SevenNet-l3i5 (machine-learned potential) gives W substituting for Nb (site 2 of 2) in HfNb2Mo3N6 (P312) (1 in 6) a substitution energy of 0.9 eV.

hybrid DFT (HSE06) predicts that Y substituting for Ti in MoSi2-type Ti2Pd (I4/mmm) (1 in 18) has a density of states within about 0.4 eV of the Fermi level of 0.532 states/eV per atom.

isotropic Eliashberg theory in r2SCAN gives La5As4S (#71) a superconducting temperature by isotropic Eliashberg theory of 0.0 K.

r2SCAN+rVV10 gives LiN3O4·2H2O (#15) a field gradient Vzz (Li) of 0.078 ×10²¹ V/m², a field gradient's asymmetry (Li) of 0.05, a quadrupole coupling size (Li) of 0.076 MHz and a highest NQR line (Li) of 0.038 MHz.

r2SCAN+rVV10 gives LiSr2YTe4 (#10) a field gradient Vzz (Li) of 0.024 ×10²¹ V/m², a field gradient's asymmetry (Li) of 0.25, a quadrupole coupling size (Li) of 0.023 MHz, a highest NQR line (Li) of 0.012 MHz, a field gradient Vzz (Y) of -3.68 ×10²¹ V/m² and a field gradient's asymmetry (Y) of 0.17.

r2SCAN+rVV10 predicts that C16H10CdCl2N10S2 (P-1) has a field gradient Vzz (Cd) of 8.48 ×10²¹ V/m², a field gradient's asymmetry (Cd) of 0.49, a field gradient Vzz (S) of 21.0 ×10²¹ V/m², a field gradient's asymmetry (S) of 0.17, a quadrupole coupling size (S) of 35.3 MHz and a highest NQR line (S) of 17.7 MHz.

r2SCAN+rVV10 gives CsRbAgBi (P21/m) a quadrupole coupling size (Rb) of 4.72 MHz, a highest NQR line (Rb) of 2.38 MHz, a field gradient Vzz (Ag) of -18.7 ×10²¹ V/m², a field gradient's asymmetry (Ag) of 0.04, a field gradient Vzz (Bi) of -24.5 ×10²¹ V/m² and a field gradient's asymmetry (Bi) of 0.78.

r2SCAN + spin-orbit coupling predicts that C3H16F7N (#173) has a valence spin splitting of 2 meV and a conduction spin splitting of 0.00 meV.

r2SCAN shifted to the HSE06 gap + spin-orbit coupling gives AuAsP2O8 (#12) an onset of direct absorption at 1 per μm of 2.94 eV, a theoretical onset above band gap of 0.21 eV, an onset of direct absorption at 10 per μm of 5.93 eV, a direct absorption at 589 nm of 0.00 per μm and an efficiency of an ideal solar cell 0.5 μm thick by direct absorption of 5.0 %.

r2SCAN + spin-orbit coupling predicts that hole-type charge carriers in BaBiBS4 (#12) has a Seebeck coefficient at 300 K (doping 1e+18 per cm³) of 536 μV/K, a Seebeck coefficient at 300 K (doping 1e+19 per cm³) of 339 μV/K, a Seebeck coefficient at 300 K (doping 1e+20 per cm³) of 160 μV/K and a Seebeck coefficient at 300 K (doping 1e+21 per cm³) of 44 μV/K.

r2SCAN+rVV10 gives C9H4MnN2O4 (#14) a layer spacing in the crystal of 7.57 Å and a shortest contact between layers of 1.73 Å.

r2SCAN+rVV10 with HSE06 band edges gives Ga_Ge in β-germanium disulfide (site 4e at 0.17 0.69 0.78) a transition level above valence band (0/-1) of 1.02 eV and a transition level below conduction band (0/-1) of 2.45 eV.

r2SCAN+rVV10 predicts that Re(0001) on AlN(10−10) (wurtzite structure) (remark: this method failed its lab check) has a work of separation of 2.68 J/m², a work of adhesion (at most twice the metal's surface energy) of 2.68 J/m² and a contact angle of 100 degrees.

r2SCAN+rVV10 with HSE06 band edges gives Sb2Te3 (0001) (R-3m) with a GdNbO4 (22-1) (C2/c) overlayer, coincidence cell 2 (remark: 4f levels left out) a valence offset (film less substrate) of -3.08 eV and a conduction offset (film less substrate) of 1.89 eV.

PET-MAD-S 1.6 (machine-learned potential) gives YAsS (#62) a formation energy of -1.8 eV/atom.

r2SCAN+rVV10 predicts that K2BaNp2S7 (#139) has a magnetic moment of 0.0 μB/atom.